[r²SCAN] La3RhPd2InSn2 in Amm2, no. 38: modulus of rigidity = 33.1 GPa, elastic modulus (E) = 88.3 GPa, transverse contraction ratio = 0.33, mass density = 8.42 g/cm^3, bulk modulus (K) = 87.6 GPa, elastic anisotropy (universal index) = 0.23
[r²SCAN] V3Ru4Zn in Pmmm: modulus of rigidity = 112 GPa, elastic modulus (E) = 292 GPa, transverse contraction ratio = 0.31, mass density = 9.70 g/cm^3, bulk modulus (K) = 250 GPa, elastic anisotropy (universal index) = 0.03
[r²SCAN] MnRhGe in P63/mmc, no. 194: modulus of rigidity = 45 GPa, elastic modulus (E) = 124 GPa
[r²SCAN] PaZr3Re6Os2 in P3m1, no. 156: modulus of rigidity = 55 GPa, elastic modulus (E) = 154 GPa
[r2SCAN+rVV10] KLiAgSbS4 in P-421m, no. 113: modulus of rigidity = 14 GPa, elastic modulus (E) = 38 GPa
[r²SCAN] SrLaBiZnO6 in P21, no. 4: modulus of rigidity = 51 GPa, elastic modulus (E) = 136 GPa
[r²SCAN] La3CoGe in P21/m, no. 11: modulus of rigidity = 13.0 GPa, elastic modulus (E) = 35.7 GPa, transverse contraction ratio = 0.37, mass density = 6.75 g/cm^3, bulk modulus (K) = 45.2 GPa, elastic anisotropy (universal index) = 2.6
[r²SCAN] W2MnB2 in P4/mbm, no. 127: modulus of rigidity = 208 GPa, elastic modulus (E) = 511 GPa, transverse contraction ratio = 0.23, mass density = 13.9 g/cm^3, bulk modulus (K) = 313 GPa, elastic anisotropy (universal index) = 0.14
[r²SCAN] VFe2Pt2 in C2/m, no. 12: modulus of rigidity = 75.5 GPa, elastic modulus (E) = 200 GPa, transverse contraction ratio = 0.33, mass density = 13.2 g/cm^3, bulk modulus (K) = 193 GPa, elastic anisotropy (universal index) = 1.6
[r²SCAN] Pu3Co in Cmcm, no. 63: modulus of rigidity = 22 GPa, elastic modulus (E) = 57 GPa
[r2SCAN+U] Sr3Fe2Ge3O12 in Ia-3d, no. 230: modulus of rigidity = 71.9 GPa, elastic modulus (E) = 183 GPa, transverse contraction ratio = 0.28, mass density = 5.16 g/cm^3, bulk modulus (K) = 136 GPa, elastic anisotropy (universal index) = 0.05
[r2SCAN+U] Sr2CrTiO6 in Fm-3m: modulus of rigidity = 118 GPa, elastic modulus (E) = 293 GPa
[r²SCAN] Sc2ZrFe in Cmcm: modulus of rigidity = 34.3 GPa, elastic modulus (E) = 89.2 GPa, transverse contraction ratio = 0.30, mass density = 4.79 g/cm^3, bulk modulus (K) = 74.6 GPa, elastic anisotropy (universal index) = 0.25
[r²SCAN] ZrMn2FeIr4Ga2 in P4/mmm: modulus of rigidity = 95 GPa, elastic modulus (E) = 245 GPa
[r2SCAN+rVV10] Cu2MgSiTe4 in I-42m, no. 121: modulus of rigidity = 22 GPa, elastic modulus (E) = 59 GPa
[r²SCAN] Si3B11 in Cm, no. 8: modulus of rigidity = 125 GPa, elastic modulus (E) = 302 GPa